formula; symmetry; method; remark; result
Ga4Co8Fe3W; P4/mmm; r²SCAN; -; formation energy -0.16 eV per atom
a-TiO2-Nb2O5-PbO (molar ratio 86:7.5:6.5); -; r2SCAN+rVV10; a learned potential made the glass; "mean Born charge (Nb) 6.50 e; mean Born charge (O) -2.67 e; mean Born charge (Pb) 3.56 e; mean Born charge (Ti) 5.32 e"
FeCr3V4; P4/mmm; r²SCAN; -; "Curie temperature 1510 K; mean field temperature 2150 K; Curie Weiss temperature -4960 K; magnon bandwidth 728 meV"
Pd3Ba2O8; R-3m; r²SCAN; -; "density 6.05 g/cm³; energy above competing phases 97 meV/atom; cohesive energy 4.30 eV/atom"